Calculated properties

[r2SCAN meta-GGA] Mg2NiAg [Fm-3m]: conventional cell volume (Z = 4) = 252.9 Å³
[DFT (PBE)] CrPrC2 [P4_1]: volume of the conventional unit cell (16 atoms) = 227.7 Å³, volume per atom = 14.23 Å³
[DFT (PBE)] ordered AlAs0.5P0.5 [P-4m2]: volume of the unit cell (4 atoms) = 88.55 Å³, volume per atom = 22.14 Å³
[rVV10] NiFeSe4 [C2/m]: cell volume = 231.7 Å³, number of atoms in the cell = 12, volume per atom = 19.31 Å³
[SCAN+rVV10] CoPdCu2N [P4/mmm]: unit-cell volume = 55.06 Å³, number of atoms in the cell = 5
[SevenNet-0 (machine-learned potential)] TiLiCsF6 [P312]: volume of the conventional unit cell = 161.4 Å³, number of atoms in the cell = 9
[BEEF-vdW] Rb2SiSb2 [Ibam]: conventional cell volume (20 atoms) = 825.8 Å³
[rMS-RPBEl] ScKS2 [P-3m1]: volume of the conventional unit cell (4 atoms) = 97.45 Å³
[HSEsol] ordered Cs2SbI1.5Cl4.5 [P4mm]: unit cell volume = 626.4 Å³, number of atoms in the cell = 18
[DFT (PBEsol)] double perovskite LuNaCs2Cl6: volume of the conventional unit cell (40 atoms) = 1183 Å³
[r2SCAN meta-GGA] Ti2Hf2P [P-3m1]: cell volume = 95.85 Å³, number of formula units Z = 1
[HSE06+D3] Ga(NH3)H3 [P21/m]: cell volume V (Z = 2) = 164.5 Å³
[DFT (PBEsol)] CaCu5-type Cu5Gd: cell volume (Z = 1) = 86.39 Å³
[r2SCAN meta-GGA] SrLaAlO4 (SLAO) [I4mm]: unit-cell volume = 177.4 Å³, number of atoms in the cell = 14, volume per atom = 12.67 Å³
[r2SCAN meta-GGA] LaCsP4O12 [P2_1]: volume of the conventional unit cell = 593.3 Å³, number of formula units Z = 2, volume per atom = 16.48 Å³
[rVV10] HgSe (mercuric selenide) [C2]: unit cell volume = 331.0 Å³, number of formula units Z = 6
[r²SCAN+rVV10] CoFe2Ge [C2/m]: cell volume = 96.63 Å³, number of formula units Z = 2
[r2SCAN meta-GGA] Os2TiZnSr4O12 [P-1]: unit cell volume (20 atoms) = 245.0 Å³
[r²SCAN+rVV10] SrPbO3 (strontium plumbate) [C2/m]: cell volume V (20 atoms) = 325.2 Å³
[r2SCAN meta-GGA] InZrPt2 [Pmmn]: unit cell volume = 142.9 Å³, number of atoms in the cell = 8
[r2SCAN meta-GGA] Al2Ho [Fd-3m]: unit cell volume = 475.4 Å³, number of formula units Z = 8
[TM] Al2NaLiS4 [I-4]: cell volume = 333.3 Å³, number of formula units Z = 2, volume per atom = 20.83 Å³
[DFT (PBEsol)] W2TiTa [Imm2]: unit cell volume (8 atoms) = 129.2 Å³, volume per atom = 16.15 Å³
[r2SCAN meta-GGA] Ru5Sc6 [Immm]: conventional cell volume (Z = 2) = 389.2 Å³
[r2SCAN meta-GGA] AlIn2Sb3 [Imm2]: volume of the unit cell (12 atoms) = 397.9 Å³
[PET-OMat-S (machine-learned potential)] LiSbS2 [P2_1/m]: conventional cell volume (8 atoms) = 173.4 Å³
[DFT (PBEsol)] In2Ti4SiO [P-3m1]: unit cell volume (Z = 1) = 129.0 Å³, volume per atom = 16.12 Å³
[r2SCAN meta-GGA] ErCaSe2 [P4/mmm]: unit cell volume = 96.04 Å³, number of atoms in the cell = 4
[r2SCAN meta-GGA] Cr3NiLiS6 [R3]: volume of the unit cell (hexagonal axes, Z = 3) = 531.3 Å³, volume per atom = 16.10 Å³
[DFT (PBE)] CuTa [P4/mmm]: cell volume (2 atoms) = 30.35 Å³
[MACE-MPA-0 (machine-learned potential)] InBr (indium(I) bromide) [Pm-3m]: cell volume = 67.24 Å³, number of atoms in the cell = 2, volume per atom = 33.62 Å³
[HSE06+D3] Al2BeSeS3 [Pnma]: volume of the unit cell = 538.2 Å³, number of atoms in the cell = 28